{"formula": "Ba3Hf2TiO9", "sg": "P-3m1", "xc": "r2SCAN meta-GGA", "vib. entropy (50 K) [J/(mol K)]": 27, "vib. entropy (100 K) [J/(mol K)]": 100, "vib. entropy (200 K) [J/(mol K)]": 246, "vib. entropy (298 K) [J/(mol K)]": 360, "vib. entropy (600 K) [J/(mol K)]": 596, "vib. entropy (1000 K) [J/(mol K)]": 780}
{"formula": "Ba2Zr3O8", "sg": "C2/m", "xc": "r2SCAN meta-GGA", "CV at 50 K [J/(mol K)]": 52, "CV at 100 K [J/(mol K)]": 118, "CV at 200 K [J/(mol K)]": 213, "CV at 298 K [J/(mol K)]": 261, "CV at 600 K [J/(mol K)]": 306, "CV at 1000 K [J/(mol K)]": 317}
{"formula": "Co3Ni", "sg": "Pmmn", "case": "(100)-oriented surface, 4.0 Å thick", "xc": "PBEsol+DMFT", "γel [mJ/(mol K²)]": 88.52}
{"formula": "MgZn5Al", "sg": "Pnma", "xc": "r2SCAN meta-GGA", "energy above the convex hull [meV/atom]": 46, "cohesive energy of the solid [eV/atom]": 1.84, "density of states at the Fermi level [per eV per atom]": 0.26, "bare Sommerfeld coefficient [mJ/(mol K²)]": 4.27, "theoretical density [g/cm^3]": 5.71}
{"formula": "Rb3Pb2NpSe6", "sg": "C2/m", "xc": "r²SCAN+rVV10", "energy above the convex hull [meV/atom]": 0.0, "cohesive energy of the solid [eV/atom]": 3.70, "density of states at the Fermi level [per eV per atom]": 0.31, "bare Sommerfeld coefficient [mJ/(mol K²)]": 8.6, "theoretical density [g/cm^3]": 5.99, "formation energy per atom including spin-orbit coupling [eV/atom]": -1.177}
{"formula": "VAu4", "sg": "I4/mmm", "xc": "PBEsol+DMFT", "γel [mJ/(mol K²)]": 19.365}
{"formula": "Hf3RhN", "sg": "Cmcm", "xc": "r2SCAN meta-GGA", "energy above the convex hull [meV/atom]": 0.0, "cohesive energy of the solid [eV/atom]": 7.09, "density of states at the Fermi level [per eV per atom]": 0.43, "bare Sommerfeld coefficient [mJ/(mol K²)]": 5.10, "theoretical density [g/cm^3]": 13.35, "formation energy per atom including spin-orbit coupling [eV/atom]": -1.228}
{"formula": "ScHfZr4Si4", "sg": "P4/m", "xc": "r2SCAN meta-GGA", "energy above the convex hull [meV/atom]": 9, "cohesive energy of the solid [eV/atom]": 6.08, "density of states at the Fermi level [per eV per atom]": 0.61, "bare Sommerfeld coefficient [mJ/(mol K²)]": 14.3, "theoretical density [g/cm^3]": 6.24, "formation energy per atom including spin-orbit coupling [eV/atom]": -0.895}
{"formula": "amorphous Sb35Se35Te30", "xc": "r²SCAN+rVV10", "remark": "a learned potential made the glass", "vibrational entropy at 300 K [k_B per atom]": 5.74, "zero point energy EZP [meV/atom]": 19.4}
{"formula": "CaRu2GeP", "sg": "I4mm", "xc": "r2SCAN meta-GGA", "energy above the convex hull [meV/atom]": 0.0, "cohesive energy of the solid [eV/atom]": 5.21, "density of states at the Fermi level [per eV per atom]": 0.51, "bare Sommerfeld coefficient [mJ/(mol K²)]": 6.00, "theoretical density [g/cm^3]": 6.78}
{"formula": "Nb3SiN", "sg": "Cmcm", "xc": "PBEsol+DMFT", "γel [mJ/(mol K²)]": 5.770}
{"formula": "WC-type MoC", "xc": "PBEsol+DMFT", "γel [mJ/(mol K²)]": 1.028, "measured": "MoC (phase not stated): Sommerfeld coefficient 4.4 mJ/(mol K²) (nearly stoichiometric, composition closest to 1:1)"}